Computed values

r2SCAN predicts that hexagonal ReRu in P6̄m2, #187 has a unit cell volume (2 atoms) of 28.14 Å³.
r2SCAN+U predicts that Cs2KNiF6 in Fm-3m has a unit cell volume of 721.6 Å³ and a number of atoms in the cell of 40.
PET-OMat-S (machine-learned potential) predicts that rhombohedral Zr₂GaN in R3̄m, #166 has a unit cell volume (hexagonal axes) of 194.7 Å³, a number of formula units Z of 3 and a volume per atom of 16.23 Å³.
rVV10 gives triclinic C₁₄H₁₄F₂N₂OZn in P1̄, #2 a unit cell volume (68 atoms) of 633.5 Å³.
HSE06 gives Mo4W5Ir3Pt3Al9 in P1 a unit cell volume (24 atoms) of 361.9 Å³ and a volume per atom of 15.08 Å³.
PET-OMat-S (machine-learned potential) gives cubic PuZn₂ in Fd3̄m, #227 a unit cell volume (24 atoms) of 455.7 Å³.
r2SCAN gives BaAu2ZnIn in I-4m2 a unit cell volume (10 atoms) of 246.8 Å³.
PBEsol predicts that face-centered cubic Rh has a unit cell volume of 54.51 Å³ and a number of atoms in the cell of 4.
PBEsol gives tetragonal Cr₃Ir₄ in I4/mmm, #139 a unit cell volume (Z = 2) of 181.8 Å³ and a volume per atom of 12.99 Å³.
r2SCAN+U predicts that monoclinic NiAl₂O₅ in C2/m, #12 has a unit cell volume (32 atoms) of 314.2 Å³.
LDA predicts that LaPO4 in Cmcm has a unit cell volume (24 atoms) of 268.1 Å³.
r2SCAN gives A15 Zr₃Au a unit cell volume of 167.3 Å³ and a number of atoms in the cell of 8.
PBE predicts that Ta2Co in I4/mcm has a unit cell volume (12 atoms) of 186.0 Å³ and a volume per atom of 15.50 Å³.
PET-MAD-S 1.6 (machine-learned potential) predicts that Sn2HfGeP4 in Cm has a unit cell volume of 425.2 Å³ and a number of atoms in the cell of 16.
MACE-MPA-0 (machine-learned potential) predicts that NaHg2GaTe4 in I-42m has a unit cell volume (Z = 2) of 584.4 Å³.
r2SCAN+rVV10 gives orthorhombic Sr₂CuF₆ in Cmce, #64 a unit cell volume of 472.0 Å³, a number of formula units Z of 4 and a volume per atom of 13.11 Å³.
r2SCAN+rVV10 predicts that CdCl in Immm has a unit cell volume (8 atoms) of 223.4 Å³ and a volume per atom of 27.92 Å³.
r2SCAN+rVV10 gives monoclinic Rb₁₆K₁₅InO₈Cl₁₆ in Cm, #8 a unit cell volume (112 atoms) of 3345 Å³ and a volume per atom of 29.87 Å³.
r2SCAN gives tetragonal CuAlTe₂ in I4̄2d, #122 a unit cell volume of 437.9 Å³ and a number of formula units Z of 4.
r2SCAN predicts that cubic Sr₄Ga₁₁Ge₁₂ in Pm3̄n, #223 has a unit cell volume (54 atoms) of 1235 Å³ and a volume per atom of 22.87 Å³.
WC predicts that cubic Rb₂LiInF₆ in Fm3̄m, #225 has a unit cell volume of 593.9 Å³, a number of formula units Z of 4 and a volume per atom of 14.85 Å³.
PBEsol predicts that monoclinic Hg₂Zn₃SeS₃Te in Pm, #6 has a unit cell volume of 480.9 Å³, a number of atoms in the cell of 20 and a volume per atom of 24.05 Å³.
MS-PBEl gives tetragonal SrCaIr₂Si₂ in P4mm, #99 a unit cell volume of 134.3 Å³ and a number of formula units Z of 1.
r2SCAN+rVV10 predicts that K3Ac2BiS6 in C2/m has a unit cell volume of 704.9 Å³, a number of formula units Z of 2 and a volume per atom of 29.37 Å³.